Q: What does PBE0 give for NaAlGe in No. 129?
A: The unit-cell volume is 127.4 Å³ and the number of formula units Z is 2.

Q: What does HSE06 give for WIr2Ni in No. 123?
A: The cell volume is 54.22 Å³ and the number of formula units Z is 1.

Task: estimate the r2SCAN result for LaPtGaSi in No. 63.
Answer: unit cell volume (16 atoms) 328.9 Å³

Task: estimate the PBE result for Tm9Ni7Zn12In2 in Fm-3m.
Answer: cell volume V 2263 Å³ and number of formula units Z 4